BaSr2Hf6N9 (P-31m) by PBEsol → cell volume V (Z = 1) 239.8 Å³, volume per atom 13.32 Å³
intermetallic Fe2CoNi (P4/mmm, tetragonal) by PBEsol → cell volume 131.7 Å³, number of atoms in the cell 12
sodium hafnium nitride NaHf2N3 (P63/mmc, hexagonal) by r²SCAN → cell volume 151.7 Å³, number of formula units Z 2, volume per atom 12.64 Å³
intermetallic Hf2MoIn (P4/mmm, tetragonal) by r²SCAN → conventional cell volume (Z = 1) 79.83 Å³